DFT results

DFT-r2SCAN predicts that Ru9Pt [P-6m2, hexagonal] has a volume of the conventional unit cell (Z = 1) of 137.4 Å³ and a volume per atom of 13.74 Å³.